| Compound | Symmetry | System | Method | Result |
|---|---|---|---|---|
| BiAgCaTe3 | R3m | - | r2SCAN+rVV10 | net magnetic moment μ 0.0 μB/atom |
| AuBa | Pnma | neutral barium monovacancy, μ_Ba at the Ba-rich limit | DFT (r2SCAN) | ΔEf 2.0 eV |